According to r²SCAN+U, FeCmTeO6 (P-31c) has a mean electron mass of 2.40 electron masses.

At the DFT-r2SCAN level, CsF4 (P21/c) shows a mean electron mass of 23.00 electron masses.

At the HSE06+D3 level, hexachlorobenzene (C6Cl6) (+1% biaxial strain in the (100) plane, other dimensions held) (remark: doubtful) shows a mean electron mass of 3.88 electron masses.

According to HSE06+D3(BJ), ordered Zn0.5Cd0.5AlI4 (P1) has a mean electron mass of 0.55 electron masses.

According to TASK, ordered Mg0.25Zn0.75Se0.75Te0.25 (P3m1) has a mean electron mass of 0.19 electron masses.

At the DFT-r2SCAN level, AgMnIO6 (P312) shows a mean electron mass of 0.90 electron masses.

At the r²SCAN+U level, Pb5MnSb2O11 (Cmcm) shows a mean electron mass of 0.29 electron masses.

According to DFT-PBEsol, Lu2Cu2SrPbS6 (Amm2) (-0.75% uniaxial strain along [100]) has a mean electron mass of 0.63 electron masses.

At the HSE06+D3 level, C4H16B5NO11 (P1) (+0.75% biaxial strain in the (001) plane) shows a mean electron mass of 0.73 electron masses.

At the DFT-r2SCAN level, Li2MnGeSe4 (Pmn21) shows a mean electron mass of 1.10 electron masses.

At the PBEsol+U level, CuScSe2 (copper scandium selenide) (P3m1) shows a mean electron mass of 0.69 electron masses.

According to rev-vdW-DF2, ZrSnPt2S2Se6 (Pm) (2 + 2 superlattice) has a mean electron mass of 0.58 electron masses.

At the DFT (LDA) level, SnC (tin carbide) (P63mc) (+1.6% uniaxial strain along [11-20], other dimensions held) shows a mean electron mass of 0.09 electron masses.

According to r²SCAN+U, Ba2LaCr2TaO8 (P4/mmm) has a mean electron mass of 0.47 electron masses.

At the r²SCAN, without spin-orbit coupling, over all directions level, Sr3ONF (Pnma) shows a mean electron mass of 0.57 electron masses.

At the r²SCAN+U level, CoSb2O6 (P321) shows a mean electron mass of 0.23 electron masses.

According to r²SCAN+rVV10, C7H8N2O4S (P-1) has a mean electron mass of 15.00 electron masses.

At the r²SCAN+U+rVV10 level, PaVCl6 (protactinium vanadium chloride) (C2/m) shows a mean electron mass of 3.20 electron masses.

According to r²SCAN+rVV10, ordered Cs0.5Rb0.375K0.125Br (R-3m) has a mean electron mass of 0.39 electron masses.

According to DFT-PBEsol, Pb2InO3F (P4/nmm) has a mean electron mass of 0.51 electron masses.

According to DFT-r2SCAN, hexagonal Ho2O3 has a mean electron mass of 0.82 electron masses.

At the rVV10 level, Li2Bi2O2SSe (P4mm) shows a mean electron mass of 0.30 electron masses.

According to DFT-HSE06, Sr2ZrPbO6 (strontium zirconium lead oxide) (R3) has a mean electron mass of 0.48 electron masses.

At the vdW-DF-cx level, KTlSn2Br6 (potassium thallium tin bromide) (R3) (remark: doubtful: it relaxed to a cell whose proportions differ from the given one's by over 8%) shows a mean electron mass of 1.02 electron masses.

According to r²SCAN+U, CaMnO(BO3) (Pnma) has a mean electron mass of 2.90 electron masses.

At the r²SCAN+U level, Sr2MnF6 (strontium manganese fluoride) (P42/mnm) shows a mean electron mass of 0.56 electron masses.

At the DFT-r2SCAN level, BiAlO3 (bismuth aluminum oxide) (P4mm) shows a mean electron mass of 0.35 electron masses.

At the DFT-HSE06 level, SiO2 (P1) (+2% uniaxial strain along [100]) shows a mean electron mass of 0.58 electron masses. Experimentally, SiO2 (amorphous) has an electron mass of 0.5 m_e (film, tunnelling effective mass, thermally grown thin oxide, Fowler-Nordheim tunnelling).

At the rev-vdW-DF2 level, H3CdSI3 (P1) shows a mean electron mass of 0.26 electron masses.

According to r²SCAN+rVV10, ordered CsSnBr0.5Cl2.5 (Cm) has a mean electron mass of 0.91 electron masses.

According to DFT-r2SCAN, yavapaiite-type BaSn(PO4)2 has a mean electron mass of 0.67 electron masses.

At the DFT-PBEsol level, CaMgZnWO6 (R3) shows a mean electron mass of 1.92 electron masses.